Simulation summary

Q: What does HSE06+D3(BJ) give for Ge2H2Cl4 (space group P21/c)?
A: The calculated smallest valence-to-conduction band gap at the same k-point is 5.422 eV.

Task: estimate the HSEsol result for Ge5SSe3Te (space group R3m) (+0.5% biaxial strain in the (0001) plane).
Answer: calculated smallest valence-to-conduction band gap at the same k-point 0.640 eV

Q: What does evGW0@PBEsol give for RbNaZn2P2 (space group P-3m1)?
A: The calculated smallest valence-to-conduction band gap at the same k-point is 1.601 eV.

Q: What does HSE06+D3(BJ) give for In7GaSe4S4 (space group P3m1) (-1.5% biaxial strain in the (0001) plane)?
A: The calculated smallest valence-to-conduction band gap at the same k-point is 1.657 eV.

Task: estimate the HSE06+D3 result for a free-standing 2D crystal of Sc2CF2 (space group R-3m) (1 layer).
Answer: calculated smallest valence-to-conduction band gap at the same k-point 2.426 eV

Q: What does GGA-PBEsol give for AlB2N3 (space group Imm2) (at 10 GPa)?
A: The calculated smallest valence-to-conduction band gap at the same k-point is 3.103 eV.

Task: estimate the LDA result for Mg3MoP4 (space group Pmn21) (+0.5% uniaxial strain along [100]).
Answer: calculated smallest valence-to-conduction band gap at the same k-point 0.916 eV

Task: estimate the DSH result for Cs2AgBiCl6 double perovskite (space group Fm-3m).
Answer: calculated smallest valence-to-conduction band gap at the same k-point 5.030 eV

Q: What does HSE06 give for MgHg2ZnTe4 (space group P-4m2)?
A: The calculated smallest valence-to-conduction band gap at the same k-point is 1.128 eV.

Q: What does PBEsol0 give for SrCu2Se2 (space group I4/mmm) (on the lattice of SrCu2S2)?
A: The calculated smallest valence-to-conduction band gap at the same k-point is 2.035 eV.

Q: What does r²SCANh give for Ca2CdPBi (space group Cmc21) (-0.75% uniaxial strain along [100])?
A: The calculated smallest valence-to-conduction band gap at the same k-point is 0.984 eV.

Task: estimate the r²SCAN+D3(BJ) result for Cs2PbCl6 (space group P-3m1).
Answer: calculated smallest valence-to-conduction band gap at the same k-point 1.942 eV